First-principles data

C5H6N2S (space group C2/c) by r2SCAN+rVV10 → sulfur 3p occupation number per atom 4.4, occupied S 3p band center relative to the valence band maximum -1.35 eV
ScSbSe3 (space group P2_1/m), [100] axis strained by +2%, remaining dimensions unchanged by r2SCAN+D3(BJ) → mean nearest-neighbour distance 2.678 Å, shortest bond length from Sc to its first coordination sphere 2.699 Å, longest Sc–neighbour distance in the first coordination sphere 2.846 Å
VFeBeAl (space group F-43m) by r2SCAN shifted to the HSE06 gap → absorption coefficient at 589 nm from direct transitions 78 per μm, maximum theoretical PV efficiency for a 0.5-micrometer-thick absorber (direct absorption only) 19.9 %
Mg2AgK3F9 (space group C2/m) by r²SCAN → separation of the two highest valence bands in the VBM spin channel 0.37 eV
TiZnIn2 (space group P4/mmm), Li substituting for Zn, 1 in 8 by GGA-PBEsol → substitution energy E_sub -0.55 eV
CuSbF5 (space group C2/c) by HSE → theoretical VBM–CBM gap 4.52 eV
HfTiSe2Te2 (space group P-3m1), +1.5% uniaxial strain along [11-20], other dimensions held by rVV10 → wavenumber of the lowest-lying optical phonon at the Brillouin zone centre (negative if imaginary) 25.04 cm^-1
Li2UNpN4 (space group I-4m2), 237Np Mössbauer spectrum by r²SCAN → chemical isomer shift of neptunium with respect to NpAl2 -18 mm/s
Pnma LaRhO3(100) on F-43m GaN(110) by r2SCAN+rVV10 with HSE06 band edges → valence-band offset (film minus the substrate) 0.18 eV, conduction-band offset (film minus the substrate) -0.68 eV
MnTi3B4 (space group Pmmm) by r²SCAN → main component V_zz of the EFG tensor at Mn -3.59 ×10²¹ V/m², asymmetry parameter of the electric field gradient at Mn 0.67, Mn quadrupolar coupling magnitude 28.7 MHz, maximum manganese nuclear quadrupole resonance (NQR) frequency 8.01 MHz
GaZnAsS (space group R3m) by r²SCAN → mean on-site interatomic force constant (IFC) for Zn 92 N/m, mean on-site interatomic force constant (IFC) for Ga 172 N/m, mean on-site interatomic force constant (IFC) for As 198 N/m, mean on-site interatomic force constant (IFC) for S 135 N/m
amorphous indium-gallium-zinc-oxygen (14.3 at.% In, 14.3 at.% Ga, 14.3 at.% Zn and 57.1 at.% O), ruthenium atom occupying an indium site (Ru(In)), avg. over sites by HSE (remark: this method failed its lab check; a learned potential made the glass; often metastable) → (0/-) charge transition level above the VBM 3.66 eV, (0/-) charge transition level below the CBM -0.97 eV
Zn2Pt3Ac (space group P6/mmm) by r²SCAN → plasma frequency ω_p 4.80 eV, rms electron group velocity at E_F 7.02 ×10⁵ m/s, figure of merit ρ_0λ 16.1 ×10⁻¹⁶ Ω m², lowest free-carrier plasma energy 3.63 eV, maximum plasma frequency 6.54 eV, ρ × λ (best axis) 9.88 ×10⁻¹⁶ Ω m²
Pt2IrFe3 (space group P4/mmm), 193Ir Mössbauer spectroscopy by r²SCAN → Ir Mössbauer isomer shift with respect to iridium metal 0.62 mm/s
Bi3SnZnLa2 (space group P-4m2) by r2SCAN+rVV10 → DOS at E_F 0.41 per eV per atom
Zn2Te3O8 (space group C2/c) by r2SCAN, on the structure from r2SCAN → electronic contribution to the dielectric constant (r2SCAN) 4.06
CoZnCa3O6 (space group C2/c), neutral missing zinc atom (v(Zn)), Zn-rich by r2SCAN+U → variation of the total magnetic moment 0.0 μB
Ca2MnVO6 (space group P21/m), (12-1) surface, ending in half a plane of O over half a plane of O and O by r2SCAN+U → E_surf 0.88 J m-2
Fd-3m Si(100) on Fm-3m YN(100) by r2SCAN+rVV10 → ideal work of separation (W_sep) 1.37 J m-2, shortest film–substrate distance 1.82 Å, interfacial dipole energy 2.23 eV
ScNaO2 (space group I4_1/amd) by HSE06+BSE → refractive index at λ = 589 nm from the Bethe–Salpeter equation 2.115
Pa3CeK3Se8 (space group R-3m) by r2SCAN+rVV10 → first-neighbor distance r(Pa–Se) 2.90 Å, first-neighbor distance r(Ce–Se) 2.97 Å, first-neighbor distance r(K–Se) 3.27 Å
MoCuBa2O6 (space group C2/m) by r²SCAN → d ln M/d ln V 0.06, B 108 GPa
ScTe (space group P6_3/mmc), pressurized to 3 GPa by HLE17 → density of states within about 0.2 eV of the Fermi energy 0.733 states/eV per atom
O substituting for As at the In0.5Al0.5As/In0.5Ga0.5As(001) heterointerface, 1.44 × 10¹⁴ atoms per square centimeter by r²SCAN → substitutional impurity energy on the arsenic site in the bulk region of In0.5Ga0.5As, referenced to the principal interface site 1.00 eV, relative energy ΔE (substituting for As in In0.5Ga0.5As atomic layer 7, main interface site = 0) 1.00 eV, energy to move the dopant from the main interface site to the As site in the third atomic layer of In0.5Ga0.5As 1.01 eV, ΔE vs. main interface site (As site, In0.5Ga0.5As atomic layer 1) 0.45 eV, E(As site, 2nd In0.5Al0.5As atomic layer) − E(main interface site) 0.00 eV, substitutional impurity energy on the arsenic site in the bulk region of In0.5Al0.5As, referenced to the principal interface site 0.02 eV